CoSi(110)/ScS(100) junction; r2SCAN+rVV10; work of separation: 1.59 J/m²; shortest distance across: 2.44 Å; contact potential: 2.23 eV
orthorhombic YAgSe2 in P212121, Se_i center; r2SCAN with HSE06 band edges (remark: further charges may be stable); zero phonon line (hole capture at charge -1): 1.43 eV; relaxation energy (hole capture at charge -1): 0.84 eV; mean phonon energy (hole capture at charge -1): 17 meV; lower bound on the Huang Rhys factor (hole capture at charge -1): 49.9; classical barrier to nonradiative capture (hole capture at charge -1): 0.11 eV; emission peak if radiative (hole capture at charge -1): 0.59 eV